Calculated properties

| Crystal | Space group | System | Method | Result |
|---|---|---|---|---|
| Na₂PdSe₂ | Cmc2₁, #36 | - | HSE06+SOC | intrinsic electron or hole concentration at 900 K 1.6e+16 cm^-3 |
| NaHf2(AsO4)3 | R-3c | - | HSE | computed minimum direct energy gap 6.20 eV; computed band gap in the presence of spin-orbit coupling 6.20 eV; computed minimum direct band gap with spin-orbit coupling 6.20 eV |
| LiZrP | I4/mmm, #139 | - | r²SCAN | real relative permittivity (n² − k²) at 633 nm 0.10; ε_2 at 633 nm 13 |
| Y₃FeGa₃Ge₂(101̄0) | P6̄2m, #189 | Y termination above Ge | r²SCAN | on-site magnetic moment μ of the outermost Fe atoms 2.22 μB |
| La2RuGe2 | C2/m | - | r²SCAN | free-carrier plasma frequency 1.95 eV; RMS Fermi velocity 2.36 ×10⁵ m/s; product of electrical resistivity ρ and carrier mean free path λ 33.4 ×10⁻¹⁶ Ω m²; min. plasma freq. 1.77 eV; largest intraband plasma frequency 2.16 eV; ρλ along the most favorable axis 27.0 ×10⁻¹⁶ Ω m² |
| Pt₃CuZn₂ | P4/mmm, #123 | - | r²SCAN | C_abs/V of a small sphere in water (400–700 nm) 18 μm²/μm³; C_abs/V of a small sphere in water (700–1350 nm) 5.8 μm²/μm³ |
| ordered ZnGe₀.₅Si₀.₅N₂ | I4̄, #82 | - | r2SCAN+SOC | hole-band spin splitting 10 meV; CB spin splitting 0.00 meV |
| CaZn3Sn4O12 | Im-3 | - | HSE | computed minimum direct energy gap 3.16 eV; computed band gap in the presence of spin-orbit coupling 3.14 eV; computed minimum direct band gap with spin-orbit coupling 3.16 eV |